Calculated properties

NiSnF6 in #12 / r²SCAN+U / ⟨V_Bader⟩(Ni): 8.7 Å3 / ⟨V_Bader⟩(Sn): 9.2 Å3 / ⟨V_Bader⟩(F): 15.1 Å3
BaLaAgS3 in Pnma / r²SCAN+rVV10 / electron effective mass along b: 0.64 m₀ / electron m* (∥ a): 1.3 m₀ / electron effective mass me* along the c direction: 2.5 m₀
calcium tungstate in #88, Ca self-interstitial / r²SCAN with HSE06 band edges (remark: further charges may be stable) / E_ZPL (hole capture, initial charge +1): 3.87 eV / relaxation energy for hole capture in charge state +1: 0.92 eV / Eem (radiative h⁺ capture, initial charge +1): 2.95 eV / spectral width of the emission at T = 300 K (h⁺ capture, initial q = +1): 0.67 eV
CuInP2Se6 in P-31c / r²SCAN+rVV10 (remark: has imaginary modes; without LO-TO splitting) / maximum zone-center phonon frequency (no LO-TO splitting): 457 cm^-1
K3PbCd2F9 in #164 / r2SCAN meta-GGA / Cd 4d PDOS per atom integrated over occupied states: 9.9 / mean energy of the filled cadmium 4d states measured from the valence band edge: -6.13 eV / F 2p PDOS per atom integrated over occupied states: 5.8 / mean energy of the filled fluorine 2p states measured from the valence band edge: -2.98 eV
Ba3SrF8 in #139 / r2SCAN meta-GGA / ratio of bulk modulus to shear modulus: 2.33 / speed of longitudinal sound waves: 4.58 km/s / shear wave velocity: 2.40 km/s / mean sound velocity vm: 2.68 km/s / Debye temperature (ΘD): 300 K / minimum lattice thermal conductivity: 0.74 W/(m·K)
CaVSi4O11 in Pna21 / r²SCAN+U / shortest V–O bond length: 1.58 angstrom / shortest Si–O bond length: 1.59 angstrom / shortest Ca–O bond length: 2.28 angstrom
film of body-centered cubic Li(100) on scheelite-type SrZnF4(001) / r²SCAN+rVV10 with HSE06 band edges (remark: this method failed a lab check: a barrier's change between two metals on one substrate) / Schottky barrier height for electrons: 1.38 eV / Schottky barrier height for holes: 6.27 eV
SrMg2BiSb in #156 / r²SCAN+rVV10 / mean Bader effective charge QB of Sr: 1.43 e / mean Bader effective charge QB of Mg: 1.54 e / mean Bader effective charge QB of Bi: -2.22 e / mean Bader effective charge QB of Sb: -2.28 e
Al4AsP3 in #156 / DFT-LDA / direction-averaged hole mass mh (harmonic mean): 0.361 m₀ / G_Hill: 44.12 GPa / E_Hill: 113.1 GPa / elastic constant C11: 151.8 GPa / elastic constant C12: 60.43 GPa
ZnNi4O5 in #71 / r²SCAN+U / V/N: 9 A^3/atom
rock-salt lead selenide in #225, biaxially strained by +2.4% in the (110) plane, cell otherwise fixed / DFT-LDA / lowest ω_opt(Γ) (< 0 if imaginary): -38.56 cm^-1